Formula  Space group  System  Functional  Starting DFT (r2SCAN) gap for G0W0 [eV]
orthorhombic CrVO4  Cmcm  start: r²SCAN  DFT (r²SCAN)  2.03